Simulation summary

Q: What does the study of a defect (r2SCAN+rVV10, along one configuration coordinate) give for P(S) in LiZn8Be6AlS16 (space group P1, No. 1)?
A: The room-temperature width of the acceptor's emission band is 0.41 eV and the defect's Huang-Rhys factor is 11.8.